* Ti2FeCoPt2Al2 (space group #115): DFT (r2SCAN) unscreened plasma energy of free electrons 3.05 eV, lowest plasmon 17.51 eV, sunlight absorbed by an opaque piece 50 %, daylight through a 10 nm film 21 %, width of hyperbolic range 0.00 eV, mean interband ε2 from 800 to 2500 nm 20